Cs3AuTe2 (space group R-3c) was studied in r2SCAN+rVV10, where its G-modulus equals 2.4 GPa and its Young's modulus equals 6.7 GPa.

cubic HgXe (space group Pm-3m, No. 221) was studied in hybrid DFT (HSE06), where its calculated band gap equals 3.87 eV.

Within DFT-PBEsol, rhombohedral Ga2PAs (space group R-3m, No. 166) (on the lattice of Al2PAs) is found to have an in-plane ρ0 × λ (⊥ c) of 7.980 10⁻¹⁶ Ω m² and a (ρλ)_c of 8.139 10⁻¹⁶ Ω m².

Within DFT-PBE, tetragonal Mn2Fe7Pt3Si8 (space group P4/mmm, No. 123) is found to have a cell volume per atom of 11.7 A^3/atom.